First-principles data

r2SCAN meta-GGA predicts that Li2InAlF6 (#44) has a formation energy per atom of -3.15 eV/atom.